compound & space group & functional & distance to the next valence band [eV] \\
\hline
cubic KRa$_{2}$IO$_{6}$ & Fm-3m, cubic & r²SCAN & 0.00 \\
orthorhombic lithium disilicate & Pbcn, orthorhombic & r²SCAN & 0.00 \\
trigonal Rb$_{3}$Na$_{2}$TlBi$_{2}$ & P3m1, trigonal & r2SCAN+rVV10 & 0.61 \\
orthorhombic Ag$_{2}$PbS$_{4}$Si & I222 & r²SCAN & 1.62 \\
Ba3MgSn2 & Ibam & r²SCAN & 0.04 \\
triclinic Cs$_{3}$F$_{6}$Tm & P$\bar{1}$ & r²SCAN & 0.01 \\
trigonal Br$_{6}$Cs$_{2}$Th & P$\bar{3}$m1 & r2SCAN+rVV10 & 0.01 \\
La2(SeO4)3 & C2/c & r²SCAN & 0.00 \\
rhombohedral rubidium bromate & R3m, rhombohedral & r²SCAN & 0.15 \\
triclinic KAsClF$_{3}$ & P-1, triclinic & r²SCAN & 0.10 \\
rhombohedral ZrH$_{2}$S & R3m, rhombohedral & r²SCAN & 2.24 \\
tetragonal CaLa$_{2}$S$_{2}$F$_{4}$ & I4/mmm, tetragonal & r²SCAN & 0.00 \\
tetragonal SrCaSi & P4/nmm, tetragonal & r²SCAN & 0.00 \\
cubic barium chloride & - & r2SCAN+rVV10 & 0.14 \\
cubic Cl$_{6}$Fr$_{2}$Pt & Fm$\bar{3}$m & r2SCAN+rVV10 & 0.00 \\
monoclinic K$_{3}$Y$_{2}$SbTe$_{6}$ & C2/m, monoclinic & r2SCAN+rVV10 & 0.14 \\
tetragonal Tl$_{2}$ZnSnS$_{4}$ & I-42m, tetragonal & r2SCAN+rVV10 & 1.03 \\
tetragonal Nd$_{2}$Zr$_{2}$O$_{5}$S$_{2}$ & I4/mmm, tetragonal & r²SCAN & 0.00 \\
C12H4F4I2N2 & P-1 & r2SCAN+rVV10 & 0.05 \\
trigonal Ba$_{4}$Nb$_{2}$O$_{9}$ & P-3m1, trigonal & r²SCAN & 0.04 \\
monoclinic ordered Mg$_{0.8}$Zn$_{0.2}$O & C2/m, monoclinic & r²SCAN & 0.03 \\
triclinic HgAsP & P1, triclinic & r²SCAN & 0.42 \\
orthorhombic NH$_{4}$(HBr)Br & Imm2, orthorhombic & r2SCAN+rVV10 & 0.01 \\
orthorhombic Na$_{4}$Cd$_{3}$Se$_{5}$ & Pnma, orthorhombic & r2SCAN+rVV10 & 0.00 \\
triclinic SrWON$_{2}$ & P1, triclinic & r²SCAN & 0.19 \\
tetragonal CaCu$_{2}$Si$_{8}$O$_{20}$ & P-42$_{1}$c, tetragonal & r²SCAN & 0.00 \\
monoclinic Sr$_{3}$As$_{14}$ & P2$_{1}$/c, monoclinic & r2SCAN+rVV10 & 0.00 \\
LiNbIrIn & F-43m & r²SCAN & 1.86 \\
rhombohedral Tb$_{5}$Dy$_{3}$N$_{8}$ & R-3m, rhombohedral & r²SCAN & 0.00 \\
triclinic C$_{11}$H$_{11}$BrO$_{2}$S & P-1, triclinic & r2SCAN+rVV10 & 0.03 \\
monoclinic Ca$_{2}$InTaO$_{6}$ & C2/m, monoclinic & r²SCAN & 0.03 \\
triclinic C$_{13}$H$_{17}$NO$_{4}$ & P-1, triclinic & r2SCAN+rVV10 & 0.16 \\